Ti₃Cu₃Sb₄ (space group #156) by r²SCAN+rVV10 → unit-cell volume (80 atoms) 1563 Å³
TaRh (space group P21/m) by optB88-vdW → cell volume 64.33 Å³, number of atoms in the cell 4, volume per atom 16.08 Å³
lithium hexafluorogermanate (space group #162) by SevenNet-0+D3(BJ) (machine-learned potential) → volume of the conventional unit cell 89.07 Å³, number of atoms in the cell 9
HoAgSe₂ (space group #19) by r2SCAN → unit cell volume (16 atoms) 392.8 Å³